Computed values

| crystal | space group | functional | result |
|---|---|---|---|
| C14 NbCo2 | P63/mmc | r2SCAN | unit cell volume (Z = 4) 157.1 Å³ |
| Re<sub>2</sub>C | P6<sub>3</sub>/mmc | PBE+D3 | unit cell volume (Z = 2) 68.76 Å³ |